Within r²SCAN, LuYO3 in P63/mmc is found to have an enthalpy of formation of -3.8 eV atom⁻¹.
Within r²SCAN, Al2Cu3 in R-3m is found to have an enthalpy of formation of -0.2 eV atom⁻¹. When Al2Cu3 (phase not stated) is measured, the formation enthalpy is -26.2 kcal/mol (298 K).
WTaSe4 in P-6m2 was studied in r²SCAN+rVV10, where its enthalpy of formation equals -0.8 eV atom⁻¹.
Within PET-OMat-S (machine-learned potential), Cu2NiRh in Fm-3m is found to have an enthalpy of formation of 0.1 eV atom⁻¹.
WVP2 in P-3m1 was studied in r²SCAN, where its enthalpy of formation equals -0.7 eV atom⁻¹.
Within r²SCAN, Zn2Rh3Sc in P-3m1 is found to have an enthalpy of formation of -0.7 eV atom⁻¹.
Within HSE06, In2SnSTe2 in P3m1 is found to have an enthalpy of formation of -0.3 eV atom⁻¹.
TiFr2Te3 in Cmcm was studied in r²SCAN+rVV10, where its enthalpy of formation equals -1.1 eV atom⁻¹.
Within PBEsol, Ir6MoMn in P-3m1 (superlattice with a 2 + 2 repeat) is found to have an enthalpy of formation of -0.2 eV atom⁻¹.
Within r²SCAN, Cu2ScLaGe2 in P-3m1 is found to have an enthalpy of formation of -0.7 eV atom⁻¹.
KHfTe2 in P-3m1 (no spin) was studied in r²SCAN+rVV10, where its enthalpy of formation equals -1.0 eV atom⁻¹.
Within r²SCAN+rVV10, GaCdSbSe in Pmn21 is found to have an enthalpy of formation of -0.5 eV atom⁻¹.
CrTlCsCl6 in P312 was studied in r²SCAN+U+rVV10, where its enthalpy of formation equals -1.4 eV atom⁻¹.
NaCoCO7S in P1 was studied in r²SCAN+U, where its enthalpy of formation equals -1.5 eV atom⁻¹.
Within r²SCAN+D4, AsP in R3m is found to have an enthalpy of formation of 0.1 eV atom⁻¹.
Within r²SCAN, In3IrCa3Ge2 in P-62m is found to have an enthalpy of formation of -0.6 eV atom⁻¹.